Se7 Te1 W4 in Pm by PET-OMat-S+D3(BJ) (machine-learned potential) → unit cell volume (12 atoms) 247.4 Å³, volume per atom 20.62 Å³
Hf1 Mo4 in R3̄m by HSE06 hybrid DFT → unit cell volume (hexagonal axes, Z = 3) 245.2 Å³
Mg1 Zr1 in P6̄m2 by PET-MAD-S 1.6 (machine-learned potential) → unit cell volume (Z = 1) 44.92 Å³, volume per atom 22.46 Å³
Ta4As3P in C2 by PET-OMAD-S (machine-learned potential) → unit cell volume (16 atoms) 266.8 Å³
Al3 Cu1 in P4/mmm by r2SCAN meta-GGA → unit cell volume 58.22 Å³, number of formula units Z 1, volume per atom 14.56 Å³
Nb3Pd2 in I4/mmm by HSEsol → unit cell volume (Z = 2) 159.9 Å³
Fe4 S2 Se3 Sn1 in C2/c by r2SCAN+rVV10 → unit cell volume 898.8 Å³, number of formula units Z 4
Ge1 Nb1 Ru3 Si2 Ta2 in Amm2 by r2SCAN meta-GGA → unit cell volume 268.1 Å³, number of atoms in the cell 18
InGaP2 in P3m1 by DFT (PBE) → unit cell volume 283.4 Å³, number of formula units Z 3
Mo9O26 in P2/c by r2SCAN meta-GGA → unit cell volume (Z = 2) 1002 Å³
zirconium monotelluride in P6̄m2 by PET-OMAD-S (machine-learned potential) → unit cell volume (2 atoms) 46.80 Å³, volume per atom 23.40 Å³
YScSe2 in P-3m1 by PET-OMat-S (machine-learned potential) → unit cell volume (Z = 1) 91.10 Å³
Sc6AlSnB2 in Fm-3m by DFT (PBE) → unit cell volume 803.2 Å³, number of formula units Z 4
discandium trisulfide in R3̄ by r2SCAN+D3(BJ) → unit cell volume (hexagonal axes) 640.6 Å³, number of formula units Z 6, volume per atom 21.35 Å³
PtThTe in P4/nmm by r2SCAN meta-GGA → unit cell volume 159.1 Å³, number of formula units Z 2
Sb1 V1 Zr1 in I4/mmm by r2SCAN+D3(BJ)-ATM → unit cell volume 231.4 Å³, number of atoms in the cell 12, volume per atom 19.28 Å³
Co1 Fe1 Se1 Te1 in Pmm2 by rev-vdW-DF2 → unit cell volume (4 atoms) 78.22 Å³
O8 Sr1 Zn7 in P3m1 by DFT (PBEsol) → unit cell volume (16 atoms) 204.0 Å³
CoCrO4 in Cmcm by HSE06 hybrid DFT → unit cell volume (24 atoms) 289.4 Å³
KSc3Zr2Os2Ir2Au2 in P4/mmm by DFT (PBEsol) → unit cell volume 222.8 Å³, number of formula units Z 1
zirconium in Fm3̄m by DFT (PBEsol) → unit cell volume 88.96 Å³, number of atoms in the cell 4
Hg1 Pd3 in Cmmm by r2SCAN meta-GGA → unit cell volume 129.3 Å³, number of formula units Z 2
I2 K1 Li1 in Cmcm by DFT (PBEsol) → unit cell volume 581.0 Å³, number of atoms in the cell 16, volume per atom 36.31 Å³
Mg2SeBr2 in R-3m by r2SCAN+rVV10 → unit cell volume (hexagonal axes) 360.2 Å³, number of formula units Z 3, volume per atom 24.01 Å³
In1 N1 Ti3 in Pm3̄m by vdW-DF-cx → unit cell volume (Z = 1) 72.57 Å³
palladium ditelluride in P3̄m1 by DFT (PBE) → unit cell volume 75.34 Å³, number of atoms in the cell 3
Au1 F4 Ga1 in Cmmm by r2SCAN+D3(BJ)-ATM → unit cell volume 175.8 Å³, number of formula units Z 2
Ca1 Hf1 O6 Pb2 in P4mm by LDA+U → unit cell volume (10 atoms) 143.0 Å³
Al5 Co2 Cu1 Ni1 Ru1 in Amm2 by r2SCAN meta-GGA → unit cell volume (20 atoms) 242.3 Å³
Hf3 O8 Si1 in I4̄2m by r2SCAN meta-GGA → unit cell volume 253.4 Å³, number of formula units Z 2
Cd2 In4 Li3 Na1 S10 in P2₁ by r2SCAN+rVV10 → unit cell volume 952.0 Å³, number of formula units Z 2
Cl6 Fe3 O1 in Amm2 by r2SCAN+U+rVV10 → unit cell volume (20 atoms) 468.0 Å³